According to DFT (r2SCAN), Sc4 Se3 Te1 in Pmmm has a nearest neighbours (Sc–Se) of 2.64 Å and a nearest neighbours (Sc–Te) of 2.80 Å.

At the r2SCAN+rVV10 level, Br6 Ca3 Cl2 Na2 in R-3m shows a nearest neighbours (Ca–Cl) of 2.74 Å, a nearest neighbours (Ca–Br) of 2.88 Å and a nearest neighbours (Na–Br) of 2.99 Å.

According to r2SCAN+rVV10, Y3BiSe6 (yttrium bismuth selenide) in P21/m has a nearest neighbours (Y–Se) of 2.79 Å and a nearest neighbours (Bi–Se) of 2.88 Å.

According to DFT (r2SCAN), Sr5CaO6 (strontium calcium oxide) in C2/m has a nearest neighbours (Ca–O) of 2.48 Å and a nearest neighbours (Sr–O) of 2.54 Å.

At the r2SCAN+U level, Ni1 O3 Si1 in C2/c shows a nearest neighbours (Si–O) of 1.60 Å and a nearest neighbours (Ni–O) of 2.02 Å.

According to DFT (r2SCAN), Co8Ge (cobalt germanide) in I4/mmm has a nearest neighbours (Co–Co) of 2.42 Å and a nearest neighbours (Co–Ge) of 2.55 Å.

At the DFT (r2SCAN) level, Sr2IrInC (strontium iridium indium carbide) in P4/mmm shows a nearest neighbours (Ir–C) of 1.94 Å, a nearest neighbours (Sr–C) of 2.78 Å and a nearest neighbours (Sr–In) of 3.39 Å.

According to DFT (r2SCAN), Hf2NbC2 (hafnium niobium carbide) in C2/c has a nearest neighbours (Nb–C) of 2.15 Å and a nearest neighbours (Hf–C) of 2.26 Å.

At the DFT (r2SCAN) level, Ta2Ni3Rh3 in Pmmm shows a nearest neighbours (Ni–Ni) of 2.63 Å, a nearest neighbours (Ni–Rh) of 2.63 Å and a nearest neighbours (Ta–Rh) of 2.63 Å.

At the r2SCAN+U level, CsMnZrF7 (cesium manganese zirconium fluoride) in Cmcm shows a nearest neighbours (Zr–F) of 2.04 Å, a nearest neighbours (Mn–F) of 2.13 Å and a nearest neighbours (Cs–F) of 2.97 Å.

According to r2SCAN+U+rVV10, CsAgMnCl6 (cesium silver manganese chloride) in P312 has a nearest neighbours (Mn–Cl) of 2.47 Å, a nearest neighbours (Ag–Cl) of 2.53 Å and a nearest neighbours (Cs–Cl) of 3.43 Å.

At the r2SCAN+rVV10 level, As1 Ra1 Rb1 S4 in P21/m shows a nearest neighbours (As–S) of 2.15 Å, a nearest neighbours (Ra–S) of 3.22 Å and a nearest neighbours (Rb–S) of 3.40 Å.

According to DFT (r2SCAN), Ho5Co2Bi in I4/mcm has a nearest neighbours (Ho–Co) of 2.84 Å and a nearest neighbours (Ho–Bi) of 3.29 Å.

According to DFT (r2SCAN), the Ca-Au-Ga compound Ca2Au3Ga in Cm has a nearest neighbours (Au–Ga) of 2.57 Å and a nearest neighbours (Ca–Au) of 3.05 Å.

At the DFT (r2SCAN) level, the Sc-Cu-Al compound Sc6Cu2Al in Immm shows a nearest neighbours (Cu–Cu) of 2.39 Å, a nearest neighbours (Sc–Cu) of 2.59 Å and a nearest neighbours (Sc–Al) of 2.86 Å.

At the DFT (r2SCAN) level, P1 Si3 Zr5 in P63/mcm shows a nearest neighbours (Zr–P) of 2.57 Å, a nearest neighbours (Zr–Si) of 2.77 Å and a nearest neighbours (Zr–Zr) of 2.86 Å.